| Formula | System | Theory | Remark | (0/2-) CTL above the VBM [eV] | (0/2-) CTL below the CBM [eV] |
|---|---|---|---|---|---|
| amorphous HfSiO₄ | Sn_Si defect, mean over sites | HSE06 | this method failed its lab check; a learned potential made the glass | 3.76 | 2.18 |